Calculations on FePtSe$_{4}$ (C2/m, monoclinic) with r²SCAN+rVV10 yield a mean Bader charge (Fe) of 0.85 e, a mean Bader charge (Pt) of 0.16 e and a mean Bader charge (Se) of -0.25 e.
Calculations on the point defect V$_{\mathrm{S}}$ in BiIn$_{2}$GaS$_{6}$ (P2$_{1}$/m, monoclinic) (Wyckoff position 2e (0.01, 0.25, 0.78), at the chemical potential limit most favorable to the defect) with r²SCAN+rVV10 with HSE06 band edges (remark: further charges may be stable) yield a formation energy with Fermi level in mid gap of 1.14 eV.
Calculations on Zr$_{2}$V$_{3}$Ni (P6$_{3}$/mmc, hexagonal) with r²SCAN yield a mean Bader basin volume (Zr) of 15.4 Å³, a mean Bader basin volume (V) of 15.3 Å³ and a mean Bader basin volume (Ni) of 18.7 Å³.
With r²SCAN, we obtain for La$_{8}$Ir$_{5}$Pd (I$\bar{4}$, tetragonal) an electrons per atom (filled shells, La 5d) of 2.1, a band centre from the Fermi level (filled shells, La 5d) of -2.41 eV, an electrons per atom (filled shells, La 4f) of 0.2, a band centre from the Fermi level (filled shells, La 4f) of -2.05 eV, an electrons per atom (filled shells, Ir 5d) of 8.1 and a band centre from the Fermi level (filled shells, Ir 5d) of -2.31 eV.
Calculations on Sr$_{2}$Cu$_{4}$As$_{3}$P (P$\bar{4}$m2, tetragonal) with r²SCAN yield a mean Bader charge (Sr) of 1.42 e, a mean Bader charge (Cu) of 0.09 e, a mean Bader charge (As) of -0.83 e and a mean Bader charge (P) of -0.70 e.
With G0W0+BSE, we obtain for GeIBr2 (C2/m) a binding energy of the lowest direct exciton of 1.389 eV, an energy of the lowest bright exciton of 3.449 eV and a refractive index at 589 nm with excitons of 1.878.
With r²SCAN, we obtain for Mg$_{5}$Ag$_{4}$Bi (P4/mmm, tetragonal) a bulk modulus of 62 GPa.
Calculations on KAsF$_{6}$ (R$\bar{3}$, rhombohedral) (at the lattice parameters of KPF$_{6}$) with LAK yield a theoretical smallest direct gap of 6.617 eV.